Within PET-OMAD-S (machine-learned potential), MgZn2S2Te (Imm2, No. 44) is found to have a unit cell volume of 278.2 Å³ and a number of atoms in the cell of 12. Within r²SCAN, Lu3Cu4Si4 (Immm, No. 71) is found to have a volume of the conventional unit cell (Z = 2) of 348.0 Å³. Within r²SCAN+rVV10, CsPrF4 (R-3m) is found to have a unit cell volume (hexagonal axes, Z = 3) of 358.0 Å³ and a volume per atom of 19.89 Å³. Tl2SrF4 (Pbam, No. 55) was studied in PBE, where its cell volume V (Z = 2) equals 315.6 Å³. Within PBE, CaBe2As2 (P-3m1) is found to have a unit cell volume of 89.25 Å³ and a number of atoms in the cell of 5. Ca3AsSb (Pm-3m, No. 221) was studied in PBEsol, where its cell volume V equals 159.6 Å³ and its number of formula units Z equals 1. Within r²SCAN+SOC, AgHg2InSe2S2 (Cm, No. 8) is found to have a unit cell volume (Z = 2) of 429.1 Å³ and a volume per atom of 26.82 Å³. Within OFR2, BaSnCu2P2 (P-3m1) is found to have a conventional cell volume (6 atoms) of 122.5 Å³. Within GAM, ScRuNiAl (F-43m, No. 216) is found to have a cell volume of 232.5 Å³, a number of atoms in the cell of 16 and a volume per atom of 14.53 Å³. Within r²SCAN, Cd3SnS2Se2 (Cmmm, No. 65) is found to have a unit cell volume (Z = 2) of 362.6 Å³. Within r²SCAN, TiWB2 (I41md, No. 109) is found to have a cell volume V (16 atoms) of 163.8 Å³. Tl2LiAgIBrCl2 (Pmm2, No. 25) was studied in r²SCAN, where its cell volume (Z = 1) equals 239.2 Å³. Within r²SCAN, La2Pt2SiAs (P-3m1) is found to have a unit cell volume (12 atoms) of 270.2 Å³ and a volume per atom of 22.52 Å³. Within r²SCAN, YFe2Al2C (P4/mmm, No. 123) is found to have a conventional cell volume (6 atoms) of 85.02 Å³. Co3Al2Si (P-3m1, No. 164) was studied in r²SCAN, where its volume of the unit cell equals 65.88 Å³ and its number of formula units Z equals 1. Within r²SCAN, HgZn3Te4 (P-43m, No. 215) is found to have a cell volume V of 241.5 Å³, a number of formula units Z of 1 and a volume per atom of 30.19 Å³.